Calculated properties

[r2SCAN meta-GGA] YNi2Ge3 (I4/mmm, No. 139): magnetic moment per formula unit = 0.00 μB
[DFT (PBEsol)] LiTa2Ru3 (P4/mmm, No. 123): total magnetic moment per formula unit = 0.00 μB
[r2SCAN+rVV10] Te5O4F22 (I4/mmm, No. 139): total magnetic moment per formula unit = 0.00 μB
[HSE06+D3] Ni2MnGa (Fm-3m, No. 225): M_tot = 6.0 μB per formula unit
[HSE06 hybrid DFT] MgCoMn3O8 (P63mc, No. 186) (remark: not the ground state): net moment = 12.00 μB/formula unit
[r2SCAN meta-GGA] Sr2RuTaO6 (Fm-3m, No. 225): net moment = 1.0 μB/formula unit
[r2SCAN+rVV10] anhydrous magnesium chloride (Pa-3, No. 205): magnetic moment per formula unit = 0.00 μB
[DFT (PBE)] ErCo2B2 (C2/c) (remark: 4f moments left out): M_tot = 0.00 μB per formula unit
[r2SCAN meta-GGA] TmFe3Si2 (P6/mmm) (remark: 4f moments left out): total magnetic moment per formula unit = 0.00 μB
[r2SCAN meta-GGA] potassium hexafluorovanadate(V) (R-3m, No. 166): total magnetic moment per formula unit = 0.00 μB
[DFT (PBEsol)] EuCa2Ga4 (Immm) (remark: another spin order may be lower): net moment per formula unit = 6.98 μB
[r2SCAN meta-GGA] MnCo3 (P63/mmc, No. 194): magnetic moment = 8.77 μB per formula unit
[r2SCAN meta-GGA] TiNb2Mn3 (P4/mmm, No. 123) (remark: doubtful): total magnetic moment per formula unit = 0.38 μB
[r2SCAN meta-GGA] Fe2Ni2PdPt2 (C2/m, No. 12): M_tot per f.u. = 8.85 Bohr magnetons
[DFT-LDA] TiTa2Se4 (C2/m, No. 12): magnetic moment = 0.90 μB per formula unit
[DFT-LDA] B20 manganese silicide: total spin moment = 0.7 μB/formula unit
[r2SCAN-L] Ta2N3 (P-4m2, No. 115): M_tot per f.u. = 0.00 Bohr magnetons
[r2SCAN meta-GGA] Zr3PdPt2Sn3 (P3m1, No. 156): total spin moment = 0.00 μB per formula unit
[B3LYP] Yb2Ni12P7 (P-6, No. 174): total spin moment = 0.00 μB per formula unit
[r2SCAN+U] Cs2AgFeF6 (P4/mmm): magnetic moment = 0.00 μB per formula unit
[r2SCAN meta-GGA] Ir2ZnGe (Fm-3m, No. 225): magnetic moment = 0.00 μB/formula unit
[PBEsol+U] LuGdO4 (Cm) (remark: other calculations of this phase find no net moment): magnetic moment = 6.98 μB per formula unit
[LDA (VWN)] LuCo4Ga (F-43m, No. 216) (remark: another spin order may be lower): magnetic moment per formula unit = 4.20 μB
[WC] SnMn3STe3 (P3m1, No. 156) (remark: another spin order may be lower): total magnetic moment = 14.98 μB per formula unit